## B2NP in I-42d, No. 122
vdW-DF-cx results
cell volume: 138.6 Å³
number of formula units Z: 4
volume per atom: 8.665 Å³

## ordered Sn0.25Ge0.125Si0.625 in P1, No. 1
GGA-PBEsol results
unit cell volume (16 atoms): 378.5 Å³

## SbBN2 in P-6m2, No. 187
rVV10 results
unit cell volume (Z = 1): 50.11 Å³

## Sr6CaSn3N2 in Cmmm
r²SCAN results
volume of the unit cell (Z = 2): 682.8 Å³

## SrCoCuGa2 in P4/mmm
r²SCAN results
volume of the conventional unit cell (5 atoms): 96.97 Å³

## TaTiAlMo5 in I4mm
optPBE-vdW results
cell volume V (16 atoms): 258.2 Å³
volume per atom: 16.14 Å³

## ordered Cs0.2Rb0.8Cl in Immm, No. 71
GGA-PBEsol results
volume of the unit cell (20 atoms): 725.3 Å³

## Cs2PtC2 in P-3m1, No. 164
GGA-PBE results
cell volume: 150.8 Å³
number of formula units Z: 1

## Sr2Ag2Te in R-3m, No. 166
r²SCAN+rVV10 results
unit-cell volume (hexagonal axes, 15 atoms): 460.2 Å³
volume per atom: 30.68 Å³

## Ca2ZrSnO6 in P4/mmm, No. 123
SevenNet-l3i5 (machine-learned potential) results
conventional cell volume (10 atoms): 139.2 Å³
volume per atom: 13.92 Å³

## CsAlSi in P4/nmm, No. 129
GGA-PBE results
unit-cell volume (6 atoms): 223.6 Å³

## BN in F-43m, No. 216
LDA results
unit-cell volume (Z = 4): 45.84 Å³